{"formula": "TiZrS6", "sg": "Pm, #6", "xc": "ωB97X", "remark": "doubtful: it includes the strain energy of another functional's geometry", "energy of mixing from ZrS3 and TiS3 in the P21/m structure [meV/atom]": 19.02}